| Crystal | Space group | System | experiment | Theory | Remark | Formation enthalpy [eV atom⁻¹] |
|---|---|---|---|---|---|---|
| RbTaOCl<sub>4</sub> | C2 | - | - | r2SCAN+rVV10 | - | -2.19 |
| CsCuF<sub>6</sub> | P4<sub>2</sub>/mcm | - | - | r²SCAN | - | -1.62 |
| NaSb(BO<sub>3</sub>)<sub>2</sub> | R-3 | - | - | r²SCAN | - | -2.21 |
| Cs<sub>2</sub>CaSiO<sub>4</sub> | Pmn2<sub>1</sub> | - | - | r²SCAN | - | -2.67 |
| γ-CuI | F-43m | - | formation enthalpy -67.8 kJ/mol (298.15 K) | r2SCAN+rVV10 | - | -0.17 |
| Th2Co2Sn | Cmmm | - | - | r²SCAN | - | -0.35 |
| K2PtSb | Cmcm | - | - | r2SCAN+rVV10 | - | -0.46 |
| NH<sub>4</sub>SiH<sub>2</sub>Cl | P-1 | - | - | r2SCAN+rVV10 | - | -0.44 |
| AgPaSe<sub>3</sub> | Cmcm | - | - | r2SCAN+rVV10 | - | -1.10 |
| Sc<sub>3</sub>Hg<sub>4</sub>C | P2<sub>1</sub>/m | - | - | r²SCAN | - | -0.39 |
| LaSnPb<sub>2</sub> | P4/mmm | - | - | PBE | - | -0.49 |
| Sc<sub>3</sub>PbSe<sub>4</sub> | Pm-3m | - | - | LAK | doubtful: it includes the strain energy of another functional's geometry | -1.17 |
| Sr<sub>6</sub>Si<sub>2</sub>NH | C2/m | - | - | r²SCAN | - | -0.59 |
| Li<sub>2</sub>Zn<sub>3</sub>S<sub>4</sub> | P-4m2 | - | - | r²SCAN | - | -1.10 |
| MnGe<sub>3</sub>Te<sub>4</sub> | R3m | - | - | r2SCAN+rVV10 | - | -0.15 |
| CeCoP | P6<sub>3</sub>/mmc | NM calculation | - | r²SCAN | - | -1.07 |